Calculations on cubic MgCoIrSn (F$\bar{4}$3m, No. 216) (same cell size and shape as MgRuIrSn) with MS-B86bl yield a total magnetic moment per atom of 0.28 μB/atom.

Calculations on monoclinic AcCo$_4$O$_8$ (C2/m, No. 12) with r²SCAN+U yield a total magnetic moment per atom of 0.00 μB/atom.

With r²SCAN+rVV10, we obtain for RhIrSe3 (Pca21) a total magnetic moment per atom of 0.00 μB/atom.

With r2SCAN, we obtain for trigonal Al$_6$Sb$_4$O$_{15}$ (P3, No. 143) a total magnetic moment per atom of 0.00 μB/atom.

With r2SCAN, we obtain for Sm2(CN2)3 (C2/m) (remark: 4f moments left out) a total magnetic moment per atom of 0.00 μB/atom.

With r2SCAN, we obtain for orthorhombic Sc$_7$Zr$_2$ (Cmcm, No. 63) a total magnetic moment per atom of 0.34 μB/atom.

Calculations on trigonal CoGeIrO$_6$ (P$\bar{3}$1c, No. 163) with r²SCAN+U yield a total magnetic moment per atom of 0.00 μB/atom.

With MS0, we obtain for MnIrPt6 (I4/mmm) a total magnetic moment per atom of 0.00 μB/atom.

With r²SCAN+rVV10, we obtain for tetragonal Ca$_2$LaMgN (P4/mmm, No. 123) a total magnetic moment per atom of 0.00 μB/atom.

Calculations on tetragonal Mn$_2$RuGa$_3$ (P4/mmm, No. 123) with optB88-vdW yield a total magnetic moment per atom of 0.92 μB/atom.

Calculations on cubic polonium dioxide (PoO$_2$) (Fm$\bar{3}$m, No. 225) with r²SCAN0 yield a total magnetic moment per atom of 0.00 μB/atom.

With r²SCAN+U, we obtain for trigonal RbKUF$_6$ (P$\bar{3}$1c, No. 163) a total magnetic moment per atom of 0.22 μB/atom.

With r2SCAN, we obtain for orthorhombic Rh$_6$Cu$_5$Sb (Cmmm, No. 65) a total magnetic moment per atom of 0.25 μB/atom.

With vdW-DF2, we obtain for Yb2Ti2O7 (Fd-3m) a total magnetic moment per atom of 0.18 μB/atom.

With HSE06, we obtain for the (11$\bar{2}$0) facet of rhombohedral Eu$_2$PBr (R$\bar{3}$m, No. 166) (6.3 Å thin film) a total magnetic moment per atom of 3.50 μB/atom.

Calculations on monoclinic BaFe$_2$IrO$_6$(O$_2$) (C2/m, No. 12) with r²SCAN+U yield a total magnetic moment per atom of 0.00 μB/atom.

With PBEsol, we obtain for Ce2O3 (P-3m1) a total magnetic moment per atom of 0.40 μB/atom.

With r²SCAN+rVV10, we obtain for SrAg2F4 (P4/nmm) a total magnetic moment per atom of 0.00 μB/atom.

With PBEsol, we obtain for orthorhombic CoRhPtNi (Pmmm, No. 47) a total magnetic moment per atom of 0.94 μB/atom.

Calculations on tetragonal Ti$_4$NbAu$_3$ (P4/mmm, No. 123) with r2SCAN yield a total magnetic moment per atom of 0.00 μB/atom.

With r2SCAN, we obtain for orthorhombic CaFeB$_4$ (Pbam, No. 55) a total magnetic moment per atom of 0.00 μB/atom.

With r²SCAN+rVV10, we obtain for monoclinic Tl$_3$Cr$_2$ZrSe$_6$ (C2/m, No. 12) a total magnetic moment per atom of 0.58 μB/atom.

Calculations on VZnBr4 (C2/m) (on the lattice of VCdBr4) with LDA yield a total magnetic moment per atom of 0.50 μB/atom.

Calculations on orthorhombic vanadium dioxide (VO$_2$) (Fmm2, No. 42) (same cell size and shape as TaO$_2$) with LDA+U yield a total magnetic moment per atom of 0.34 μB/atom.

Calculations on rhombohedral Ce$_2$Fe$_{12}$Co$_5$ (R$\bar{3}$m, No. 166) with r2SCAN yield a total magnetic moment per atom of 1.99 μB/atom.

Calculations on Sm2MgSnO6 (P21/c) with r2SCAN (remark: 4f moments left out) yield a total magnetic moment per atom of 0.00 μB/atom.

With EV93, we obtain for UFeS3 (Cmcm) a total magnetic moment per atom of 0.40 μB/atom.

Calculations on triclinic KRuHCl$_6$ (P$\bar{1}$, No. 2) with r²SCAN+rVV10 yield a total magnetic moment per atom of 0.00 μB/atom.

With r2SCAN, we obtain for MnSc8In22TcS48 (R3, no. 146) (remark: the magnetic order is undecided) a total magnetic moment per atom of 0.03 μB/atom.

With r2SCAN, we obtain for trigonal TlCdCrBr$_6$ (P312, No. 149) a total magnetic moment per atom of 0.33 μB/atom.

With r²SCAN+U, we obtain for hexagonal CoAuO$_2$ (P6$_3$/mmc, No. 194) a total magnetic moment per atom of 0.00 μB/atom.

With r²SCAN+U, we obtain for RbMo(SO4)2 (P-3) a total magnetic moment per atom of 0.25 μB/atom.